First-principles data

* La3PuO4Cl4 (Pmm2): r2SCAN+U energy above hull 2 meV/atom, density 6.19 g/cm³
* Pb3Li4O8 (R-3m): DFT (r2SCAN) energy above hull 45 meV/atom, cohesive energy 3.91 eV/atom, density 6.84 g/cm³, formation energy with spin-orbit coupling -1.366 eV/atom